TaBO4 (I41/a, no. 88) / hybrid DFT (HSE06) / cell volume: 193.4 Å³ / number of formula units Z: 4 / volume per atom: 8.060 Å³
MgBaTe2 (P4/mmm, no. 123) / SCAN+rVV10 / cell volume: 145.2 Å³ / number of formula units Z: 1
KNa4H5 (R-3m, no. 166) / DFT (r2SCAN) / conventional cell volume (hexagonal axes, 30 atoms): 460.1 Å³ / volume per atom: 15.34 Å³
Ga3In2NAs4 (R3m, no. 160) / hybrid DFT (HSE06) / unit-cell volume (hexagonal axes): 670.5 Å³ / number of atoms in the cell: 30 / volume per atom: 22.35 Å³
Sr5Li2O5 (R3m, no. 160) / DFT (r2SCAN) / unit cell volume (hexagonal axes, 36 atoms): 626.0 Å³
Ge3Si (P21/m, no. 11) / DFT (PBEsol) / unit cell volume: 177.2 Å³ / number of formula units Z: 2
PbRbF3 (Pnma, no. 62) / DFT (r2SCAN) / unit cell volume: 416.4 Å³ / number of atoms in the cell: 20
NH4InI4 (I41/a, no. 88) / r2SCAN+rVV10 / unit cell volume (40 atoms): 1058 Å³ / volume per atom: 26.46 Å³
Cd3ZnCl6Br2 (P3m1, no. 156) / PET-MAD-S 1.6+D3(BJ) (machine-learned potential) / unit cell volume: 296.3 Å³ / number of formula units Z: 1
Al4Rh2Fe (I4/mmm, no. 139) / DFT (r2SCAN) / volume of the conventional unit cell: 197.3 Å³ / number of formula units Z: 2
Li3K (Fm-3m, no. 225) / DFT (PBEsol) / unit-cell volume: 509.5 Å³ / number of formula units Z: 4
Ca3MnO4 (C2/m) / rigid-ion Morse (force field) / unit cell volume: 207.9 Å³ / number of formula units Z: 2
TiOsTe (F-43m) / DFT (PBE) / unit cell volume (Z = 4): 234.9 Å³ / volume per atom: 19.57 Å³
Ge2SnS2Te (P-3m1, no. 164) / DFT (PBEsol) / unit-cell volume (6 atoms): 136.2 Å³ / volume per atom: 22.70 Å³
GaAl3Zn2Se8 (R-3m, no. 166) / hybrid DFT (HSE06) / unit cell volume (hexagonal axes): 897.8 Å³ / number of atoms in the cell: 42
TaHfC2 (R3m) / DFT (r2SCAN) / volume of the conventional unit cell (hexagonal axes, Z = 3): 144.4 Å³ / volume per atom: 12.04 Å³
In7Ge5 (Pmm2) / DFT (PBEsol) / unit-cell volume: 271.2 Å³ / number of formula units Z: 1
ScFeO3 (Pnma, no. 62) / DFT (r2SCAN) / cell volume: 204.6 Å³ / number of atoms in the cell: 20 / volume per atom: 10.23 Å³
HgGeSe (P3m1, no. 156) / rev-vdW-DF2 / cell volume V (Z = 1): 77.08 Å³ / volume per atom: 25.69 Å³
LiOCN (R3m, no. 160) / r2SCAN+D4 / volume of the conventional unit cell (hexagonal axes, Z = 3): 127.2 Å³
NbHf3O8 (Amm2, no. 38) / DFT (PBEsol) / unit-cell volume: 256.3 Å³ / number of atoms in the cell: 24
PdMg2Sr (Cmcm, no. 63) / BEEF-vdW / unit cell volume: 414.8 Å³ / number of atoms in the cell: 16 / volume per atom: 25.93 Å³
Li3Be2I7 (C2/m) / r2SCAN+rVV10 / volume of the conventional unit cell (48 atoms): 1481 Å³
CrBaF4 (I4/mcm, no. 140) / r2SCAN+U / unit cell volume (24 atoms): 406.1 Å³ / volume per atom: 16.92 Å³